Y3Sb2P in P-3m1 by r²SCAN+rVV10 → E_hull 36 meV atom⁻¹, energy of cohesion 5.22 eV atom⁻¹, density of states at the Fermi level 0.13 per eV per atom, Sommerfeld constant without mass enhancement 1.80 mJ/(mol K²), D_calc 5.53 g cm⁻³, energy of formation including the spin-orbit interaction -1.531 eV atom⁻¹